Computed values

At the r²SCAN+rVV10 level, TlLaSe2 (P63/mmc) shows a total spin moment of 0.00 μB/formula unit.
According to DFT (r2SCAN), Nb₂PSe₂ (R3m) (remark: the magnetic order is undecided) has a total spin moment of 0.31 μB/formula unit.
At the DFT (r2SCAN) level, Rb₂CoGe₂O₆ (C222₁) (remark: another spin order may be lower) shows a total spin moment of 3.00 μB/formula unit.
At the DFT (r2SCAN) level, Hf4TeS (P-3m1) shows a total spin moment of 0.00 μB/formula unit.
At the DFT (r2SCAN) level, Ag₇VF₁₂ (R-3) shows a total spin moment of 0.00 μB/formula unit.
At the DFT (r2SCAN) level, MgZrBr₃ (C2/m) shows a total spin moment of 0.00 μB/formula unit.
According to DFT (r2SCAN), Zr2FeRu (P4/mmm) has a total spin moment of 0.00 μB/formula unit.
According to r²SCAN+rVV10, Cd4MnTe4Se (I-4) has a total spin moment of 0.00 μB/formula unit.
According to DFT (r2SCAN), LuFeGaO₄ (Cm) (remark: another spin order may be lower) has a total spin moment of 4.04 μB/formula unit.
According to r²SCAN+rVV10, NaGe2Si4 (Cmcm) has a total spin moment of 0.00 μB/formula unit.
At the r²SCAN+rVV10 level, CaAl₂Ge₂As₂ (R-3m) shows a total spin moment of 0.00 μB/formula unit.
At the DFT (r2SCAN) level, WTc₂O₆ (P4₂/mnm) shows a total spin moment of 0.00 μB/formula unit.
At the DFT (r2SCAN) level, LiV2Mn6Ru16Al6Si (Fm-3m) shows a total spin moment of 0.00 μB/formula unit.
At the DFT (r2SCAN) level, MoPoO4(SO4) (P3m1) shows a total spin moment of 0.00 μB/formula unit.
According to r²SCAN+rVV10, Rh₂GaAs (Pmc2₁) has a total spin moment of 0.00 μB/formula unit.
According to r²SCAN+rVV10, LiOH (P2₁3) has a total spin moment of 0.00 μB/formula unit.
At the DFT (r2SCAN) level, LiTaO₂ (R3m) shows a total spin moment of 0.00 μB/formula unit.
At the BEEF-vdW level, MnFeSi₈ (Cmmm) (remark: doubtful; another spin order may be lower) shows a total spin moment of 0.66 μB/formula unit.
At the DFT (r2SCAN) level, IrSi₃BAs₄ (P1) shows a total spin moment of 0.00 μB/formula unit.
According to DFT (r2SCAN), ZnScNb2N5 (R-3m) has a total spin moment of 0.00 μB/formula unit.
According to hybrid DFT (HSE06), HgGa₂SiAs₄ (I-42m) has a total spin moment of 0.00 μB/formula unit.
According to hybrid DFT (HSE06), YWB₄ (Pbam) has a total spin moment of 0.00 μB/formula unit.
At the DFT (r2SCAN) level, SrZn2(AsO4)2 (P21/c) shows a total spin moment of 0.00 μB/formula unit.
At the DFT (r2SCAN) level, MgVO₂ (C2/m) shows a total spin moment of 0.00 μB/formula unit.